Computed values

When ZrCoIrIn in F-43m is calculated with r²SCAN, the energy above hull (E_hull) is 0.0 meV per atom, the cohesive energy per atom is 5.54 eV per atom, the Fermi-level density of states is 0.31 per eV per atom, the bare electronic specific heat coefficient γ is 2.88 mJ/(mol K²), the theoretical density is 11.45 g/cm^3 and the ΔEf with SOC is -0.551 eV per atom. We ran PBEsol+DMFT on epsilon-titanium monoxide (TiO) (under biaxial strain of +3% in the (0001) plane) and found that its electronic specific-heat coefficient γ is 0.718 mJ/(mol K²). We ran r2SCAN+U on beta-MnTe2O5 and found that its isochoric heat capacity CV at T = 50 K is 38.4 J/(mol K), its isochoric heat capacity CV at T = 100 K is 84.0 J/(mol K), its isochoric heat capacity CV at T = 200 K is 134.4 J/(mol K), its isochoric heat capacity CV at T = 298 K is 160.0 J/(mol K), its isochoric heat capacity CV at T = 600 K is 187.2 J/(mol K) and its isochoric heat capacity CV at T = 1000 K is 194.4 J/(mol K). When CoSe (cobalt(II) selenide) in R-3m is calculated with PBEsol+DMFT, the electronic specific-heat coefficient γ is 6.686 mJ/(mol K²). We ran r²SCAN on AuGa with 2/12 substitution of Au atoms by Cu and 2/12 substitution of Ga atoms by Sb (remark: it fails the test of stability) and found that its ΔV/V on formation from the elements is 0.36 %, its enthalpy of formation from the elements is -0.1356 eV/atom and its formation energy relative to competing phases is 0.0587 eV/atom. We ran PET-MAD, harmonic, at constant volume, on a structure that the potential relaxed and DFT didn't on Zn2MoO5 in P2_12_12_1 and found that its MLIP harmonic CV(298 K) is 152.8 J/(mol K). When Sc4NiAl3 in P4/mmm is calculated with r²SCAN, the energy above hull (E_hull) is 54 meV per atom, the cohesive energy per atom is 4.42 eV per atom, the Fermi-level density of states is 0.40 per eV per atom, the bare electronic specific heat coefficient γ is 7.60 mJ/(mol K²) and the theoretical density is 3.62 g/cm^3. When La6O8Se in R-3 is calculated with r²SCAN, the isochoric heat capacity CV at T = 50 K is 81 J/(mol K), the isochoric heat capacity CV at T = 100 K is 182 J/(mol K), the isochoric heat capacity CV at T = 200 K is 288 J/(mol K), the isochoric heat capacity CV at T = 298 K is 328 J/(mol K), the isochoric heat capacity CV at T = 600 K is 362 J/(mol K) and the isochoric heat capacity CV at T = 1000 K is 369 J/(mol K). When Li2BiWO6 in R3 is calculated with r²SCAN, the energy above hull (E_hull) is 96 meV per atom, the cohesive energy per atom is 4.98 eV per atom, the Fermi-level density of states is 0.22 per eV per atom, the bare electronic specific heat coefficient γ is 5.2 mJ/(mol K²), the theoretical density is 7.41 g/cm^3 and the ΔEf with SOC is -1.877 eV per atom. We ran r²SCAN on Mg4TaNb3N8 in R-3m and found that its energy above hull (E_hull) is 105 meV per atom, its cohesive energy per atom is 5.76 eV per atom, its Fermi-level density of states is 0.30 per eV per atom, its bare electronic specific heat coefficient γ is 11.4 mJ/(mol K²), its theoretical density is 6.66 g/cm^3 and its ΔEf with SOC is -1.236 eV per atom. We ran r²SCAN on Y2Fe2B2C in C2/m and found that its energy above hull (E_hull) is 45 meV per atom, its cohesive energy per atom is 5.75 eV per atom, its Fermi-level density of states is 0.32 per eV per atom, its bare electronic specific heat coefficient γ is 5.32 mJ/(mol K²) and its theoretical density is 5.74 g/cm^3. We ran PBEsol+DMFT on Zr2MoGe6 in C222 and found that its electronic specific-heat coefficient γ is 5.454 mJ/(mol K²).